DFT results

α-manganese(II) selenide in Fm-3m / DFT-PBE (remark: not the ground state) / net moment per formula unit: 4.65 μB